Computed values

At the SCAN level, LaVO4 [P21/c] shows a volume of the conventional unit cell (Z = 4) of 331.7 Å³ and a volume per atom of 13.82 Å³. At the rev-vdW-DF2 level, ZrTi2Se4Te2 [#164] shows a volume of the conventional unit cell of 222.2 Å³, a number of atoms in the cell of 9 and a volume per atom of 24.69 Å³. According to DFT (r2SCAN), α-samarium metal has a volume of the conventional unit cell (hexagonal axes) of 310.1 Å³ and a number of atoms in the cell of 9. According to DFT (r2SCAN), Cs2SiP2 [#72] has a volume of the conventional unit cell (20 atoms) of 668.0 Å³. According to DFT (r2SCAN), Al2Ag6Ta [#139] has a volume of the conventional unit cell of 302.6 Å³, a number of formula units Z of 2 and a volume per atom of 16.81 Å³. At the DFT (r2SCAN) level, BiLaNa2S4 [#10] shows a volume of the conventional unit cell of 197.8 Å³ and a number of formula units Z of 1. According to DFT (r2SCAN), Nb8C [#4] has a volume of the conventional unit cell (Z = 8) of 1208 Å³. According to DFT-PBEsol, InSc6AlN8 [#12] has a volume of the conventional unit cell of 353.9 Å³ and a number of formula units Z of 2. According to r2SCAN+rVV10, SrPaCl6 [R-3] has a volume of the conventional unit cell (hexagonal axes) of 734.9 Å³ and a number of atoms in the cell of 24. At the SevenNet-0+D3(BJ) (machine-learned potential) level, Sb7PS12 [Pm] shows a volume of the conventional unit cell of 455.1 Å³, a number of atoms in the cell of 20 and a volume per atom of 22.76 Å³. At the DFT (r2SCAN) level, Li2CdP4O12 [Pnma] shows a volume of the conventional unit cell (Z = 4) of 909.0 Å³. At the mBEEF level, Pt2CuAl [P4/mmm] shows a volume of the conventional unit cell of 53.39 Å³ and a number of formula units Z of 1. According to DFT (r2SCAN), Pb13Ga2Y5 [#123] has a volume of the conventional unit cell of 549.6 Å³ and a number of atoms in the cell of 20. According to BEEF-vdW, PtSnZr2Se4Te4 [#8] has a volume of the conventional unit cell (Z = 2) of 732.6 Å³. According to EAM (force field), L1₀-ordered AgAu has a volume of the conventional unit cell of 33.50 Å³ and a number of atoms in the cell of 2. At the DFT (r2SCAN) level, vanadyl molybdate [#85] shows a volume of the conventional unit cell (Z = 2) of 185.4 Å³ and a volume per atom of 13.24 Å³. According to DFT (LDA), SrCaS4 [P2/c] has a volume of the conventional unit cell of 275.5 Å³ and a number of atoms in the cell of 12. According to DFT-PBEsol, Mo2N [P63/mmc] has a volume of the conventional unit cell of 70.79 Å³, a number of formula units Z of 2 and a volume per atom of 11.80 Å³. According to PET-OMat-S (machine-learned potential), Pt2Ni2SiGe3 [Pm] has a volume of the conventional unit cell of 119.3 Å³ and a number of formula units Z of 1. According to rVV10, C6H10Cl4N4Pt [P-1] has a volume of the conventional unit cell of 310.3 Å³, a number of atoms in the cell of 25 and a volume per atom of 12.41 Å³. At the DFT (r2SCAN) level, ZnSr2GeS5 [#29] shows a volume of the conventional unit cell (36 atoms) of 862.2 Å³. According to r2SCAN+rVV10, ZnGaSnSb3 [Imm2] has a volume of the conventional unit cell (Z = 2) of 363.5 Å³. At the DFT-PBEsol level, Re7V3 [#156] shows a volume of the conventional unit cell of 142.8 Å³, a number of atoms in the cell of 10 and a volume per atom of 14.28 Å³. At the DFT (r2SCAN) level, AgPd5Ca6 [#65] shows a volume of the conventional unit cell of 529.1 Å³, a number of atoms in the cell of 24 and a volume per atom of 22.05 Å³.